crystal, symmetry, functional, result
tetragonal MgCuO2, "I4_1/amd, no. 141", MACE-MPA-0 (machine-learned potential), unit cell volume 160.7 Å³; number of atoms in the cell 16
C7H7N5, P21/c, r2SCAN+rVV10, cell volume 727.3 Å³; number of formula units Z 4; volume per atom 9.570 Å³